Computed values

r2SCAN+U, Reuss's bound at 300 K gives ZnBeFe2Si2O8 (space group R3) a r2SCAN+U Reuss bulk modulus B_R at 300 K of 133.4 GPa.

r2SCAN gives NiCoNb (space group Cmcm, #63) a Co quadrupolar coupling magnitude of 9.57 MHz, a maximum cobalt nuclear quadrupole resonance (NQR) frequency of 2.02 MHz, a zz component of the Ni electric-field-gradient tensor in its principal axis system of -1.30 ×10²¹ V/m², an EFG asymmetry parameter η at the Ni site of 0.33, a Ni quadrupolar coupling magnitude of 5.10 MHz and a maximum nickel nuclear quadrupole resonance (NQR) frequency of 2.60 MHz.

r2SCAN predicts that BiNaO2 (space group C2/c, #15) has a frequency of the strongest IR mode of 242 cm-1, an absolute infrared intensity of the most intense band of 962 km/mol, a total infrared intensity of 2796 km/mol and a max. polar LO freq. of 589 cm-1.

r2SCAN predicts that Si4C3Ge(010) surface (space group Pmn2_1, #31) (11.5 Å thin film) has an E_surf of 1.31 J m⁻².

r2SCAN gives Al5Mn6V (space group Immm, #71) a minimum Mn–Al interatomic distance of 2.60 Å and a minimum V–Mn interatomic distance of 2.62 Å.

r2SCAN predicts that AlScCa3Sb4 (space group R3c, #161) has a density of 4.27 g/cm³, an energy relative to the most stable decomposition products of 103 meV/atom and an atomisation energy per atom of 3.61 eV/atom.

r2SCAN+rVV10 predicts that Ir(111) bonded to NiGe(111) has an interfacial distance of 1.99 Å.

r2SCAN+rVV10 with HSE06 band edges gives a native Na interstitial in NaBr·2H2O (space group P2_1/c, #14) (in the growth environment that most promotes this defect) (remark: further charges may be stable) a defect formation energy at the valence band maximum (q = +1) of -2.13 eV.

r2SCAN gives CrPdO4 (space group Cmmm, #65) (600 K) a median group velocity v_g of the heat carriers in the direction of maximum thermal conductivity of 3.5 km/s and a median lifetime of heat-carrying phonons along the direction of highest thermal conductivity of 3.6 ps.

r2SCAN shifted to the HSE06 gap gives LiNaSiF6 (space group P312, #149) a photon energy at which the direct absorption coefficient reaches 1 μm⁻¹ of 10.69 eV, a calculated optical absorption onset relative to E_g of 0.39 eV, a photon energy at which the direct absorption coefficient reaches 10 μm⁻¹ of 11.12 eV, a direct optical absorption coefficient α at λ = 589 nm of 0.00 per μm and an ideal solar cell efficiency for a 0.5 μm thick absorber with direct absorption only of 0.0 %.

PBEsol predicts that CdMgEu10 (space group I4/mmm, #139) has a N(E) within ~0.4 eV of E_F of 3.703 states/eV per atom, a spin polarisation in the vicinity of the Fermi level of 76.97 %, a G_H of 14.13 GPa, an isotropic Young's modulus in the Voigt–Reuss–Hill (VRH) scheme of 34.13 GPa, a stiffness matrix element C11 of 35.96 GPa and a stiffness matrix element C12 of 7.29 GPa.

r2SCAN+U gives CrVP4O14 (space group P1, #1) a μ_0M of 0.14 T.

HSE06 gives NbNaCs2F6 (space group Fm-3m, #225) a calculated band gap of 2.29 eV.

PET-OMat-S (machine-learned potential) predicts that Ga5InN5Sb (space group P3m1, #156) has a lowest q = 0 optical phonon frequency ν_opt (minus sign if imaginary) of 27.28 cm-1.

r2SCAN with HSE06 band edges predicts that Cl on O's site in Ag2Ti4O9 (space group C2/m) (site 4i at 0.48 0 0.14) has a zero-phonon line for hole capture in charge state 0 of 2.36 eV, a lattice relaxation energy for hole capture by the 0 charge state of 0.55 eV, a mean phonon energy ħω for hole capture at q = 0 of 82 meV, a lower bound on the electron–phonon coupling strength (Huang–Rhys S) for hole capture at defect charge 0 of 6.7, a crossing-point barrier for nonradiative multiphonon hole capture by the center in charge state 0 of 1.49 eV and an E_em (radiative h⁺ capture, initial charge 0) of 1.81 eV.

HSE06 predicts that Pb8InRb5 (space group R-3m, #166) has a calculated band gap of 0.38 eV.